With PET-OMAD-S (machine-learned potential), we obtain for tetragonal LaSnPb2 (#123) a shear modulus (Hill average) of 11.49 GPa, a Young's modulus (Hill average) of 31.93 GPa, a highest zone-centre vibration of the computed cell of 116.4 cm⁻¹, an energy of mixing from LaPb3 and LaSn3 in the Pm-3m structure of -0.601 meV/atom, a Poisson's ratio (Hill average) of 0.390 and a longitudinal speed of sound in a polycrystal of 2.550 km/s.